crystal  symmetry  functional  volume of the unit cell [Å³]  number of formula units Z
Be$_{2}$MgP$_{2}$  P$\bar{3}$m1  r²SCAN  71.35  1